DFT results

Ge2 Ni2 Sm1 (#139) (spin-orbit: if heavy) was studied in r2SCAN with the coupling to phonons, where its Sommerfeld coefficient γ in r2SCAN, with any correction for spin-orbit coupling equals 9.87 mJ/(mol K²).

Nb1 Ru3 Ti2 (#123) was studied in r2SCAN, where its bulk modulus equals 238 GPa.